At the PBE level, olivine-type Mg2GeSe4 shows a volume of the unit cell of 691.9 Å³, a number of formula units Z of 4 and a volume per atom of 24.71 Å³.

At the r2SCAN+rVV10 level, LiGeBO4 (space group I-4) shows a unit cell volume (14 atoms) of 138.0 Å³.